First-principles data

r2SCAN+SOC gives La3Pt3InGaSn (space group Pm) (-3% biaxial strain in the (100) plane) a D(E) averaged from about 0.2 eV below to about 0.2 eV above EF of 0.538 states/eV per atom.

SG4 predicts that La4Ir3Zn (space group No. 25) (uniaxial [100] strain of +4.5%) has a D(E) averaged from about 0.2 eV below to about 0.2 eV above EF of 0.668 states/eV per atom, an E_strained − E_unstrained of 8.113 meV atom⁻¹ and a uniaxial tensile stress (negative in compression) of 2.420 GPa.

GGA-PBEsol gives TaRu2Cu (space group No. 225) (at the lattice parameters of TaRu2Al) a D(E) averaged from about 0.2 eV below to about 0.2 eV above EF of 1.310 states/eV per atom, a mean Fermi velocity ⟨vF⟩ of 2.932 10⁵ m/s, an intraband plasma frequency ωp (isotropic average) of 5.330 eV and a bulk resistivity × MFP, directional mean of 6.413 10⁻¹⁶ Ω m².

GGA-PBEsol predicts that Ta4GeC2P (space group No. 187) has a D(E) averaged from about 0.2 eV below to about 0.2 eV above EF of 0.308 states/eV per atom, a G_Hill of 133.1 GPa, a Hill-averaged Young's modulus of 337.2 GPa, a c11 of 367.0 GPa, a c12 of 157.4 GPa and a c13 of 189.4 GPa.

SOGGA gives the (100) Sr6MgAg surface (space group No. 139) (14.3 Å slab) a D(E) averaged from about 0.2 eV below to about 0.2 eV above EF of 1.186 states/eV per atom.

HSE06 hybrid DFT gives BaAu2 (space group No. 191) a D(E) averaged from about 0.2 eV below to about 0.2 eV above EF of 0.269 states/eV per atom.

r2SCAN+SOC predicts that MgSc2Pd3 (space group No. 123) (P = 2.5 GPa) (remark: doubtful) has a D(E) averaged from about 0.2 eV below to about 0.2 eV above EF of 0.454 states/eV per atom.

GGA-PBEsol predicts that Sc5C (space group R-3m) has a D(E) averaged from about 0.2 eV below to about 0.2 eV above EF of 1.371 states/eV per atom, a G_Hill of 32.02 GPa, a Hill-averaged Young's modulus of 82.69 GPa, a c11 of 135.4 GPa, a c12 of 49.90 GPa and a c13 of 26.50 GPa.